Task: estimate the DFT-r2SCAN result for La2Rh2Cd [P4/mbm] (remark: metallic, and in good metals electrons carry most of the heat).
Answer: K/μ 3.89, longitudinal speed of sound 3.57 km/s, shear sound velocity 1.56 km/s, average sound velocity 1.77 km/s, θ_Debye 184 K and glass limit of κ_lat 0.46 W/m·K

Q: What does DFT-r2SCAN give for SrPt₂Zn₂ [#139] (remark: metallic, and in good metals electrons carry most of the heat)?
A: The K/μ is 3.58, the longitudinal speed of sound is 3.66 km/s, the shear sound velocity is 1.65 km/s, the average sound velocity is 1.86 km/s, the θ_Debye is 205 K and the glass limit of κ_lat is 0.53 W/m·K.

Q: What does DFT-r2SCAN give for Mg₂SnS [#166] (remark: metallic, and in good metals electrons carry most of the heat)?
A: The K/μ is 1.56, the longitudinal speed of sound is 5.35 km/s, the shear sound velocity is 3.15 km/s, the average sound velocity is 3.49 km/s, the θ_Debye is 376 K and the glass limit of κ_lat is 0.85 W/m·K.

Q: What does DFT-r2SCAN give for AlNbO₄ (aluminum niobate) [#60]?
A: The K/μ is 2.08, the longitudinal speed of sound is 8.98 km/s, the shear sound velocity is 4.87 km/s, the average sound velocity is 5.43 km/s, the θ_Debye is 749 K and the glass limit of κ_lat is 2.2 W/m·K.

Task: estimate the DFT-r2SCAN result for MoPt2-type CrNi₂ (remark: metallic, and in good metals electrons carry most of the heat).
Answer: K/μ 1.75, longitudinal speed of sound 6.16 km/s, shear sound velocity 3.51 km/s, average sound velocity 3.90 km/s, θ_Debye 520 K and glass limit of κ_lat 1.5 W/m·K

Task: estimate the DFT-r2SCAN result for Cu6AuSi [Amm2] (remark: metallic, and in good metals electrons carry most of the heat).
Answer: K/μ 3.60, longitudinal speed of sound 4.66 km/s, shear sound velocity 2.10 km/s, average sound velocity 2.37 km/s, θ_Debye 305 K and glass limit of κ_lat 0.92 W/m·K

Task: estimate the DFT-r2SCAN result for Nb4VMo3 [Pmmm] (remark: metallic, and in good metals electrons carry most of the heat).
Answer: K/μ 2.80, longitudinal speed of sound 5.70 km/s, shear sound velocity 2.80 km/s, average sound velocity 3.15 km/s, θ_Debye 368 K and glass limit of κ_lat 0.97 W/m·K

Task: estimate the DFT-r2SCAN result for YRhIn [#189] (remark: metallic, and in good metals electrons carry most of the heat).
Answer: K/μ 3.40, longitudinal speed of sound 4.29 km/s, shear sound velocity 1.97 km/s, average sound velocity 2.22 km/s, θ_Debye 239 K and glass limit of κ_lat 0.60 W/m·K

Q: What does DFT-r2SCAN give for Ta₄Ru [#87] (remark: metallic, and in good metals electrons carry most of the heat)?
A: The K/μ is 2.80, the longitudinal speed of sound is 4.60 km/s, the shear sound velocity is 2.26 km/s, the average sound velocity is 2.54 km/s, the θ_Debye is 294 K and the glass limit of κ_lat is 0.77 W/m·K.

Q: What does DFT-r2SCAN give for TbPtGa [#62] (remark: metallic, and in good metals electrons carry most of the heat)?
A: The K/μ is 3.70, the longitudinal speed of sound is 3.73 km/s, the shear sound velocity is 1.66 km/s, the average sound velocity is 1.87 km/s, the θ_Debye is 207 K and the glass limit of κ_lat is 0.54 W/m·K.

Task: estimate the DFT-r2SCAN result for CaZrIr [#129] (remark: metallic, and in good metals electrons carry most of the heat).
Answer: K/μ 4.87, longitudinal speed of sound 3.60 km/s, shear sound velocity 1.45 km/s, average sound velocity 1.64 km/s, θ_Debye 168 K and glass limit of κ_lat 0.43 W/m·K

Q: What does r2SCAN+U give for Cs₈Fe₂O₇ [#14]?
A: The K/μ is 2.56, the longitudinal speed of sound is 3.08 km/s, the shear sound velocity is 1.56 km/s, the average sound velocity is 1.75 km/s, the θ_Debye is 179 K and the glass limit of κ_lat is 0.41 W/m·K.

Q: What does r2SCAN+rVV10 give for CsKTe5 [Cm]?
A: The K/μ is 2.04, the longitudinal speed of sound is 2.43 km/s, the shear sound velocity is 1.33 km/s, the average sound velocity is 1.48 km/s, the θ_Debye is 129 K and the glass limit of κ_lat is 0.24 W/m·K.

Q: What does DFT-r2SCAN give for NbMnGaC [#164] (remark: metallic, and in good metals electrons carry most of the heat)?
A: The K/μ is 1.56, the longitudinal speed of sound is 6.46 km/s, the shear sound velocity is 3.80 km/s, the average sound velocity is 4.21 km/s, the θ_Debye is 533 K and the glass limit of κ_lat is 1.4 W/m·K.

Q: What does DFT-r2SCAN give for Y₃In₅S₁₂ [#11]?
A: The K/μ is 2.41, the longitudinal speed of sound is 4.71 km/s, the shear sound velocity is 2.43 km/s, the average sound velocity is 2.73 km/s, the θ_Debye is 287 K and the glass limit of κ_lat is 0.67 W/m·K.

Q: What does DFT-r2SCAN give for Ti₅RhIr₄ [#123] (remark: metallic, and in good metals electrons carry most of the heat)?
A: The K/μ is 2.86, the longitudinal speed of sound is 5.28 km/s, the shear sound velocity is 2.58 km/s, the average sound velocity is 2.90 km/s, the θ_Debye is 351 K and the glass limit of κ_lat is 0.96 W/m·K.

Task: estimate the DFT-r2SCAN result for CoNiPd2As2 [Ibam] (remark: metallic, and in good metals electrons carry most of the heat).
Answer: K/μ 5.37, longitudinal speed of sound 4.66 km/s, shear sound velocity 1.80 km/s, average sound velocity 2.04 km/s, θ_Debye 253 K and glass limit of κ_lat 0.79 W/m·K

Task: estimate the r2SCAN+U result for MnTiV4O12 [C2].
Answer: K/μ 1.60, longitudinal speed of sound 5.38 km/s, shear sound velocity 3.14 km/s, average sound velocity 3.49 km/s, θ_Debye 432 K and glass limit of κ_lat 1.1 W/m·K

Q: What does DFT-r2SCAN give for FeP₃ [#2]?
A: The K/μ is 1.13, the longitudinal speed of sound is 8.60 km/s, the shear sound velocity is 5.48 km/s, the average sound velocity is 6.03 km/s, the θ_Debye is 750 K and the glass limit of κ_lat is 1.9 W/m·K.

Q: What does DFT-r2SCAN give for Y₂SnS [#166] (remark: metallic, and in good metals electrons carry most of the heat)?
A: The K/μ is 2.54, the longitudinal speed of sound is 4.36 km/s, the shear sound velocity is 2.21 km/s, the average sound velocity is 2.48 km/s, the θ_Debye is 251 K and the glass limit of κ_lat is 0.56 W/m·K.

Q: What does DFT-r2SCAN give for Ta₈NbW₂ [#12] (remark: metallic, and in good metals electrons carry most of the heat)?
A: The K/μ is 3.07, the longitudinal speed of sound is 4.35 km/s, the shear sound velocity is 2.07 km/s, the average sound velocity is 2.33 km/s, the θ_Debye is 267 K and the glass limit of κ_lat is 0.70 W/m·K.

Q: What does DFT-r2SCAN give for Sr₂Ni₃IrSn₄ [#115] (remark: metallic, and in good metals electrons carry most of the heat)?
A: The K/μ is 2.50, the longitudinal speed of sound is 4.09 km/s, the shear sound velocity is 2.09 km/s, the average sound velocity is 2.34 km/s, the θ_Debye is 252 K and the glass limit of κ_lat is 0.60 W/m·K.

Q: What does DFT-r2SCAN give for Gd₅Lu₃O₁₂ [#24]?
A: The K/μ is 2.33, the longitudinal speed of sound is 5.29 km/s, the shear sound velocity is 2.76 km/s, the average sound velocity is 3.09 km/s, the θ_Debye is 373 K and the glass limit of κ_lat is 0.99 W/m·K.

Q: What does r2SCAN+rVV10 give for TiTaTe₄ [#10] (remark: metallic, and in good metals electrons carry most of the heat)?
A: The K/μ is 1.42, the longitudinal speed of sound is 2.92 km/s, the shear sound velocity is 1.76 km/s, the average sound velocity is 1.94 km/s, the θ_Debye is 192 K and the glass limit of κ_lat is 0.39 W/m·K.